Simulation summary

BaSrPt₂Ga₂ [P3̄m1, #164] / DFT (PBEsol) / unit-cell volume: 146.1 Å³ / number of formula units Z: 1
BaPt₂Zn₄ [P4₂/mnm, #136] / DFT (PBEsol) / unit cell volume: 252.0 Å³ / number of atoms in the cell: 14
hcp yttrium [P6₃/mmc, #194] / DFT (PBEsol) / conventional cell volume (2 atoms): 62.30 Å³
magnesium indium selenide [P4̄2m, #111] / MACE-MPA-0+D3(BJ) (machine-learned potential) / cell volume V (7 atoms): 197.0 Å³
Bi₃SbS₆ [Pmc2₁, #26] / r2SCAN+rVV10 / unit cell volume (20 atoms): 499.2 Å³
FeCoPt₂ [P4/mmm, #123] / DFT (r2SCAN) / cell volume V (4 atoms): 54.60 Å³
β-copper aluminum dioxide / rigid-ion Morse (force field) (remark: doubtful: it relaxed to a cell whose proportions differ from the given one's by over 8%) / conventional cell volume: 148.0 Å³ / number of atoms in the cell: 16
HfZrO4 [I41/amd] / hybrid DFT (HSE06) / cell volume V (24 atoms): 257.4 Å³
HfTa₃Si₂ [Fmm2, #42] / DFT (r2SCAN) / cell volume: 396.7 Å³ / number of formula units Z: 4
L12 NbZn₃ / hybrid DFT (HSE06) / unit-cell volume (Z = 1): 60.54 Å³
SnTeO₄ [Pnc2, #30] / DFT (r2SCAN) / cell volume V: 159.7 Å³ / number of formula units Z: 2
Ca3Zn2In [P4/mmm] / DFT (r2SCAN) / unit cell volume: 154.1 Å³ / number of formula units Z: 1